DFT results

Formula  Space group  Theory  Result
Pd12AuIn3  P4/mmm  r²SCAN  resistivity times mean free path along worst axis 17.8 ×10⁻¹⁶ Ω m²
Y8AuSb3Te4  R-3m  r2SCAN+rVV10  resistivity times mean free path along worst axis 41.9 ×10⁻¹⁶ Ω m²; spin polarisation of current 8 %
Au5GeSb4  I4/mmm  r²SCAN  resistivity times mean free path along worst axis 9.58 ×10⁻¹⁶ Ω m²
BaSrPd2Tl4  Amm2  r²SCAN  resistivity times mean free path along worst axis 23.2 ×10⁻¹⁶ Ω m²
La3Mg2Al7  R-3m  r²SCAN  resistivity times mean free path along worst axis 29.1 ×10⁻¹⁶ Ω m²
Mg5TiIr6  Immm  r²SCAN  resistivity times mean free path along worst axis 17.0 ×10⁻¹⁶ Ω m²
Ag6SF5  C2/m  r²SCAN  resistivity times mean free path along worst axis 93.1 ×10⁻¹⁶ Ω m²
ZrTiZnN  Cmcm  r²SCAN  resistivity times mean free path along worst axis 29.0 ×10⁻¹⁶ Ω m²
Mg5In  Cm  r²SCAN  resistivity times mean free path along worst axis 13.4 ×10⁻¹⁶ Ω m²
scandium bismuthide  P6_3/mmc  r2SCAN+rVV10  resistivity times mean free path along worst axis 66.0 ×10⁻¹⁶ Ω m²
ScRhBi2  P4/nmm  r²SCAN  resistivity times mean free path along worst axis 27.7 ×10⁻¹⁶ Ω m²
Sc3MnB7  Cmcm  r²SCAN  resistivity times mean free path along worst axis 53.1 ×10⁻¹⁶ Ω m²